Within DFT (r2SCAN), rhombohedral In₃Au₈Ca in R3m, No. 160 is found to have an unscreened Drude plasma energy of 4.53 eV, a lowest bare plasma energy over all polarisations of 4.47 eV, an energy of the lowest plasmon mode of 9.56 eV, a localised surface plasmon Q factor (−ε1/ε2) for 633 nm light of 0.63, a solar absorptance at zero transmittance of 32 % and a visible transmittance T_vis at a film thickness of 10 nm of 29 %.
Within r2SCAN + SOC, orthorhombic Ac₂CN₃I in Cmmm, No. 65 is found to have a r2SCAN band gap with spin-orbit coupling of 1.73 eV.
monoclinic Tl₄TeSe₄ in C2/m, No. 12 was studied in r2SCAN+rVV10, where its average QTAIM charge of Tl equals 0.47 e, its average QTAIM charge of Te equals 0.90 e and its average QTAIM charge of Se equals -0.70 e.
trigonal Bi₂ZnMg₂ in P3m1, No. 156 was studied in r2SCAN+rVV10 (remark: has imaginary modes; without LO-TO splitting), where its highest optical phonon frequency at Γ equals 257 1/cm.